First-principles data

[r2SCAN] Al2La2GeS8 in Cmc21, at 600 kelvin: frequency at 50% cumulative lattice thermal conductivity for 100 nm grains = 41 cm^-1, frequency at 90% cumulative lattice thermal conductivity for 100 nm grains = 155 cm^-1
[r2SCAN] GaAgSeS(011) in I212121, terminated by Ag over Se, from the bulk band edges: surface IP = 5.60 eV
[r2SCAN+rVV10] C23H22O5 in P1: mean atomic volume = 8.8 Å³/atom
[PBEsol] GaAuMg2Sr in I4mm: lowest zone-center optical phonon frequency (negative if imaginary) = 76.41 cm^-1, basal-plane ρ_e-ph at 300 K = 17.01 micro-ohm cm, c-axis electron-phonon resistivity at 300 K = 13.52 micro-ohm cm, electron-phonon coupling constant λ = 0.430, electronic mean free path ℓ at 300 K = 7.513 nm
[r2SCAN] CuAu-I-type PtMn(112): work function = 4.41 eV
[LDA] Cu7Ru in Fm-3m (remark: doubtful: it includes the strain energy of another functional's geometry): ΔE_f = 0.19 eV/atom
[r2SCAN] RhLaPF in P4/nmm: density of electronic states g(E) within roughly 0.4 eV on either side of the Fermi level = 0.463 states/eV per atom
[r2SCAN] BiAl2Ca6 in Immm: product of resistivity and electron mean free path along the least favourable axis = 59.1 ×10⁻¹⁶ Ω m²
[r2SCAN] IrLuSi3 in I4mm: lowest zone-center optical phonon frequency (negative if imaginary) = 79.77 cm^-1
[r2SCAN+rVV10] Bi3ScSr3 in C2/m: modulus of rigidity = 12.9 GPa, modulus of elasticity = 33.9 GPa, Poisson's ratio ν = 0.32, density ρ = 5.73 g/cm3, B = 30.9 GPa, A_U = 0.93
[PBEsol] Zr2CP in P4/mmm: longitudinal wave speed c_L in a polycrystal = 7.472 km/s, polycrystalline shear wave velocity = 4.443 km/s, Debye temperature from elastic wave velocities = 588.0 K
[r2SCAN] ZnMgS2 in P3m1: NLO coefficient d_powder = 3.72 pm/V, maximum second-order NLO coefficient d for co-polarized fundamental and SH waves = 5.58 pm/V, Miller's ratio = 0.084 pm/V
[r2SCAN] SrLiSbTe3 in P21/m: theoretical energy gap = 1.10 eV
[r2SCAN] InAu3Sr2 in Fmmm: real part of the relative permittivity at 633 nm = -9.6, imaginary part of the dielectric function at 633 nm = 12
[r2SCAN] La0.4Al0.38Ge0.22O1.61 glass (remark: a learned potential made the glass): static relative permittivity ε_r = 12.976
[r2SCAN] Zr6PtN4 in Cmcm: density of states at the Fermi level = 0.38 per eV per atom
[r2SCAN] GeSi in P-6m2, at 600 kelvin: lattice heat conductivity = 38 W/m·K, lattice thermal conductivity κ_l in the absence of isotopic disorder = 41 W/m·K, κ_ph with boundary scattering for 100 nm grains = 14 W/m·K, phonon thermal diffusivity = 20 mm²/s, constant-volume volumetric heat capacity ρc_v = 1.87 MJ/(m³ K), anharmonic phonon line width in % of frequency (heat-capacity-weighted average) = 0.89
[r2SCAN+rVV10] Cu2AlGeTe4 in I-42m: magnitude of C_Q(Al) = 2.00 MHz, position of the highest-frequency peak in the aluminum NQR spectrum = 0.600 MHz, principal component of the electric field gradient at the germanium site = 0.43 ×10²¹ V/m², Ge-site field-gradient asymmetry parameter = 0.00, magnitude of C_Q(Ge) = 2.02 MHz, position of the highest-frequency peak in the germanium NQR spectrum = 0.337 MHz
[HSE06] CsPo2O6 in Fd-3m: theoretical energy gap = 0.00 eV
[r2SCAN] Al2Au8La in P-1: average Bader volume per La atom = 20.2 Å3, average Bader volume per Au atom = 21.6 Å3, average Bader volume per Al atom = 6.8 Å3
[HSE06] BiGaPt2Zr2 in I-42d: theoretical energy gap = 1.25 eV
[r2SCAN] ZrVSb in I4/mmm: mean atomic volume = 19.9 Å³/atom
[r2SCAN] NbB3 in C2/c: product of resistivity and electron mean free path along the least favourable axis = 18.8 ×10⁻¹⁶ Ω m²
[r2SCAN+rVV10] MgSrBaSb2 in Cmc21: constant-volume specific heat capacity at 298 K = 0.245 kJ/(kg K)
[r2SCAN with HSE06 band edges] SnZnAsP in I212121, As monovacancy (VAs) (remark: further charges may be stable): (0/-1) acceptor level above the valence band = 0.69 eV, (0/-1) acceptor level below the conduction band = 0.45 eV
[r2SCAN] Ca4SbAsO in I4mm (remark: signs depend on the cell's orientation): piezo coefficient d15 = -0.1 pC/N, piezo coefficient d31 = -2.4 pC/N, piezo coefficient d33 = 11.4 pC/N
[r2SCAN+rVV10, for one domain at 0 K] CdCaSiS4 in Ama2: magnitude of the longitudinal piezoelectric coefficient d_33 along c = 1.9 pC/N
[Stillinger-Weber (force field)] Zn5S2Te3 in R3m: lowest zone-center optical phonon frequency (negative if imaginary) = 40.30 cm^-1
[r2SCAN] Ti3PtGa2 in P4/mmm: mean atomic volume = 15.5 Å³/atom
[r2SCAN+rVV10] Tl2ThBr6 in P21/c: energy above the convex hull = 19 meV/atom, cohesive energy of the solid = 3.74 eV/atom, density ρ = 5.83 g/cm3, E_form (SOC) = -1.487 eV/atom
[r2SCAN] Mg2Pd4Pt3 in C2/m: principal component of the electric field gradient at the magnesium site = -0.37 ×10²¹ V/m², Mg-site field-gradient asymmetry parameter = 0.34, magnitude of C_Q(Mg) = 1.79 MHz, position of the highest-frequency peak in the magnesium NQR spectrum = 0.526 MHz
[r2SCAN] HfY3N4 in Cmmm: DOS at the Fermi level (SOC included) = 0.14 per eV per atom, cohesive energy with SOC = 6.65 eV/atom